Computed values

| Compound | Space group | System | Theory | Result |
|---|---|---|---|---|
| Al1 Ir3 Y2 | #166 | - | r²SCAN | bulk modulus B 172 GPa |
| Mg4 S3 Te3 Zn2 | #156 | keeping the Cd4Zn2S3Te3 lattice | GGA-PBEsol | ⟨d_NN⟩ 2.502 Å; average of the 4 shortest interatomic distances from the Mg site 2.633 Å |